We ran HSE06 + spin-orbit coupling on In0.125Al0.875As/GaAs0.0625Sb0.9375 on InP(001) and found that its conduction-band edge of GaAs<sub>0.0625</sub>Sb<sub>0.9375</sub> above that of In<sub>0.125</sub>Al<sub>0.875</sub>As is 0.176 eV, its valence-band edge of In<sub>0.125</sub>Al<sub>0.875</sub>As above that of GaAs<sub>0.0625</sub>Sb<sub>0.9375</sub> is -1.17 eV, its calculated energy gap of In<sub>0.125</sub>Al<sub>0.875</sub>As is 1.68 eV and its calculated energy gap of GaAs<sub>0.0625</sub>Sb<sub>0.9375</sub> is 0.688 eV. When an In<sub>0.75</sub>Ga<sub>0.25</sub>As<sub>0.4375</sub>P<sub>0.5625</sub>/In<sub>0.4375</sub>Al<sub>0.3125</sub>Ga<sub>0.25</sub>As<sub>0.25</sub>P<sub>0.75</sub> heterostructure on GaAs(001) is calculated with HSE06 + spin-orbit coupling, the conduction-band edge of In<sub>0.4375</sub>Al<sub>0.3125</sub>Ga<sub>0.25</sub>As<sub>0.25</sub>P<sub>0.75</sub> above that of In<sub>0.75</sub>Ga<sub>0.25</sub>As<sub>0.4375</sub>P<sub>0.5625</sub> is 0.592 eV, the valence-band edge of In<sub>0.75</sub>Ga<sub>0.25</sub>As<sub>0.4375</sub>P<sub>0.5625</sub> above that of In<sub>0.4375</sub>Al<sub>0.3125</sub>Ga<sub>0.25</sub>As<sub>0.25</sub>P<sub>0.75</sub> is 0.385 eV, the calculated energy gap of In<sub>0.75</sub>Ga<sub>0.25</sub>As<sub>0.4375</sub>P<sub>0.5625</sub> is 1.081 eV and the calculated energy gap of In<sub>0.4375</sub>Al<sub>0.3125</sub>Ga<sub>0.25</sub>As<sub>0.25</sub>P<sub>0.75</sub> is 2.057 eV. When a LaGaO<sub>3</sub>/Y<sub>0.5</sub>Bi<sub>0.5</sub>Al<sub>0.25</sub>Sc<sub>0.75</sub>O<sub>3</sub> heterostructure on Y<sub>0.5</sub>Bi<sub>0.5</sub>Al<sub>0.25</sub>Sc<sub>0.75</sub>O<sub>3</sub>(001) is calculated with a dielectric-dependent hybrid + spin-orbit coupling (remark: this method failed a lab check: barrier for electrons), the conduction-band edge of Y<sub>0.5</sub>Bi<sub>0.5</sub>Al<sub>0.25</sub>Sc<sub>0.75</sub>O<sub>3</sub> above that of LaGaO<sub>3</sub> is -0.510 eV. When Al0.5625Ga0.4375Sb/AlSb on GaSb(110) is calculated with HSE06 + spin-orbit coupling, the conduction-band edge of AlSb above that of Al<sub>0.5625</sub>Ga<sub>0.4375</sub>Sb is 0.049 eV, the valence-band edge of Al<sub>0.5625</sub>Ga<sub>0.4375</sub>Sb above that of AlSb is 0.189 eV, the calculated energy gap of Al<sub>0.5625</sub>Ga<sub>0.4375</sub>Sb is 1.196 eV and the calculated energy gap of AlSb is 1.433 eV. We ran HSE06 + spin-orbit coupling on an Al<sub>0.1875</sub>Ga<sub>0.8125</sub>P/Al<sub>0.375</sub>Ga<sub>0.625</sub>P heterostructure on Al<sub>0.375</sub>Ga<sub>0.625</sub>P(001) and found that its conduction-band edge of Al<sub>0.375</sub>Ga<sub>0.625</sub>P above that of Al<sub>0.1875</sub>Ga<sub>0.8125</sub>P is -0.120 eV, its valence-band edge of Al<sub>0.1875</sub>Ga<sub>0.8125</sub>P above that of Al<sub>0.375</sub>Ga<sub>0.625</sub>P is 0.114 eV, its calculated energy gap of Al<sub>0.1875</sub>Ga<sub>0.8125</sub>P is 2.242 eV and its calculated energy gap of Al<sub>0.375</sub>Ga<sub>0.625</sub>P is 2.235 eV. We ran HSE06 + spin-orbit coupling on a Hg<sub>0.25</sub>Mg<sub>0.75</sub>S/Zn<sub>0.875</sub>Cd<sub>0.125</sub>Se heterostructure on GaAs(001) and found that its conduction-band edge of Zn<sub>0.875</sub>Cd<sub>0.125</sub>Se above that of Hg<sub>0.25</sub>Mg<sub>0.75</sub>S is 0.240 eV, its valence-band edge of Hg<sub>0.25</sub>Mg<sub>0.75</sub>S above that of Zn<sub>0.875</sub>Cd<sub>0.125</sub>Se is -0.981 eV, its calculated energy gap of Hg<sub>0.25</sub>Mg<sub>0.75</sub>S is 2.880 eV and its calculated energy gap of Zn<sub>0.875</sub>Cd<sub>0.125</sub>Se is 2.139 eV. When a β-Al<sub>1.25</sub>Ga<sub>0.75</sub>O<sub>3</sub>/β-Al<sub>0.5</sub>In<sub>0.25</sub>Ga<sub>1.25</sub>O<sub>3</sub> heterostructure on β-Ga<sub>2</sub>O<sub>3</sub>(010) is calculated with a dielectric-dependent hybrid + spin-orbit coupling, the conduction-band edge of β-Al<sub>0.5</sub>In<sub>0.25</sub>Ga<sub>1.25</sub>O<sub>3</sub> above that of β-Al<sub>1.25</sub>Ga<sub>0.75</sub>O<sub>3</sub> is -1.04 eV, the calculated energy gap of β-Al<sub>1.25</sub>Ga<sub>0.75</sub>O<sub>3</sub> is 6.37 eV and the calculated energy gap of β-Al<sub>0.5</sub>In<sub>0.25</sub>Ga<sub>1.25</sub>O<sub>3</sub> is 5.17 eV. We ran HSE06 + spin-orbit coupling on a MgSe/MgS<sub>0.625</sub>Te<sub>0.375</sub> heterostructure on InP(110) and found that its conduction-band edge of MgS<sub>0.625</sub>Te<sub>0.375</sub> above that of MgSe is 0.128 eV, its valence-band edge of MgSe above that of MgS<sub>0.625</sub>Te<sub>0.375</sub> is -0.843 eV, its calculated energy gap of MgSe is 3.533 eV and its calculated energy gap of MgS<sub>0.625</sub>Te<sub>0.375</sub> is 2.818 eV. We ran HSE06 + spin-orbit coupling on a Hg<sub>0.3125</sub>Zn<sub>0.6875</sub>S<sub>0.125</sub>Se<sub>0.875</sub>/CdS<sub>0.8125</sub>Te<sub>0.1875</sub> heterostructure on InP(001) and found that its conduction-band edge of CdS<sub>0.8125</sub>Te<sub>0.1875</sub> above that of Hg<sub>0.3125</sub>Zn<sub>0.6875</sub>S<sub>0.125</sub>Se<sub>0.875</sub> is 0.092 eV, its valence-band edge of Hg<sub>0.3125</sub>Zn<sub>0.6875</sub>S<sub>0.125</sub>Se<sub>0.875</sub> above that of CdS<sub>0.8125</sub>Te<sub>0.1875</sub> is 0.144 eV, its calculated energy gap of Hg<sub>0.3125</sub>Zn<sub>0.6875</sub>S<sub>0.125</sub>Se<sub>0.875</sub> is 1.238 eV and its calculated energy gap of CdS<sub>0.8125</sub>Te<sub>0.1875</sub> is 1.474 eV. When a Si<sub>0.25</sub>Ge<sub>0.75</sub>/Si<sub>0.375</sub>Ge<sub>0.625</sub> heterostructure on Si<sub>0.25</sub>Ge<sub>0.75</sub>(001) is calculated with HSE06 + spin-orbit coupling, the conduction-band edge of Si<sub>0.375</sub>Ge<sub>0.625</sub> above that of Si<sub>0.25</sub>Ge<sub>0.75</sub> is -0.137 eV, the valence-band edge of Si<sub>0.25</sub>Ge<sub>0.75</sub> above that of Si<sub>0.375</sub>Ge<sub>0.625</sub> is 0.0812 eV, the calculated energy gap of Si<sub>0.25</sub>Ge<sub>0.75</sub> is 0.925 eV and the calculated energy gap of Si<sub>0.375</sub>Ge<sub>0.625</sub> is 0.869 eV. We ran HSE06 + spin-orbit coupling on an Al<sub>0.25</sub>Ga<sub>0.75</sub>P<sub>0.1875</sub>Sb<sub>0.8125</sub>/AlSb heterostructure on GaSb(001) and found that its conduction-band edge of AlSb above that of Al<sub>0.25</sub>Ga<sub>0.75</sub>P<sub>0.1875</sub>Sb<sub>0.8125</sub> is 0.375 eV, its valence-band edge of Al<sub>0.25</sub>Ga<sub>0.75</sub>P<sub>0.1875</sub>Sb<sub>0.8125</sub> above that of AlSb is 0.282 eV, its calculated energy gap of Al<sub>0.25</sub>Ga<sub>0.75</sub>P<sub>0.1875</sub>Sb<sub>0.8125</sub> is 0.799 eV and its calculated energy gap of AlSb is 1.456 eV. We ran a dielectric-dependent hybrid + spin-orbit coupling on a LaGaO<sub>3</sub>/KTaO<sub>3</sub> heterostructure on KTaO<sub>3</sub>(001) (remark: this method failed a lab check: barrier for electrons) and found that its conduction-band edge of KTaO<sub>3</sub> above that of LaGaO<sub>3</sub> is -1.75 eV. We ran HSE06 + spin-orbit coupling on an Al<sub>0.0625</sub>Ga<sub>0.9375</sub>As<sub>0.5</sub>Sb<sub>0.5</sub>/In<sub>0.875</sub>Al<sub>0.125</sub>As heterostructure on InP(001) and found that its conduction-band edge of In<sub>0.875</sub>Al<sub>0.125</sub>As above that of Al<sub>0.0625</sub>Ga<sub>0.9375</sub>As<sub>0.5</sub>Sb<sub>0.5</sub> is -0.539 eV, its valence-band edge of Al<sub>0.0625</sub>Ga<sub>0.9375</sub>As<sub>0.5</sub>Sb<sub>0.5</sub> above that of In<sub>0.875</sub>Al<sub>0.125</sub>As is 0.315 eV, its calculated energy gap of Al<sub>0.0625</sub>Ga<sub>0.9375</sub>As<sub>0.5</sub>Sb<sub>0.5</sub> is 0.824 eV and its calculated energy gap of In<sub>0.875</sub>Al<sub>0.125</sub>As is 0.600 eV. We ran HSE06 + spin-orbit coupling on an In<sub>0.125</sub>Ga<sub>0.875</sub>As<sub>0.1875</sub>Sb<sub>0.8125</sub>/AlSb heterostructure on GaSb(001) and found that its conduction-band edge of AlSb above that of In<sub>0.125</sub>Ga<sub>0.875</sub>As<sub>0.1875</sub>Sb<sub>0.8125</sub> is 0.733 eV, its valence-band edge of In<sub>0.125</sub>Ga<sub>0.875</sub>As<sub>0.1875</sub>Sb<sub>0.8125</sub> above that of AlSb is 0.368 eV, its calculated energy gap of In<sub>0.125</sub>Ga<sub>0.875</sub>As<sub>0.1875</sub>Sb<sub>0.8125</sub> is 0.355 eV and its calculated energy gap of AlSb is 1.46 eV. When a MgSe<sub>0.4375</sub>Te<sub>0.5625</sub>/CdSe<sub>0.9375</sub>Te<sub>0.0625</sub> heterostructure on Zn<sub>0.8125</sub>Mg<sub>0.1875</sub>Te(001) is calculated with HSE06 + spin-orbit coupling, the conduction-band edge of CdSe<sub>0.9375</sub>Te<sub>0.0625</sub> above that of MgSe<sub>0.4375</sub>Te<sub>0.5625</sub> is -1.463 eV, the valence-band edge of MgSe<sub>0.4375</sub>Te<sub>0.5625</sub> above that of CdSe<sub>0.9375</sub>Te<sub>0.0625</sub> is -0.097 eV, the calculated energy gap of MgSe<sub>0.4375</sub>Te<sub>0.5625</sub> is 2.859 eV and the calculated energy gap of CdSe<sub>0.9375</sub>Te<sub>0.0625</sub> is 1.299 eV. When an InAs/InAs<sub>0.6875</sub>P<sub>0.3125</sub> heterostructure on GaSb(001) is calculated with HSE06 + spin-orbit coupling, the conduction-band edge of InAs<sub>0.6875</sub>P<sub>0.3125</sub> above that of InAs is 0.145 eV, the valence-band edge of InAs above that of InAs<sub>0.6875</sub>P<sub>0.3125</sub> is 0.065 eV, the calculated energy gap of InAs is 0.263 eV and the calculated energy gap of InAs<sub>0.6875</sub>P<sub>0.3125</sub> is 0.472 eV.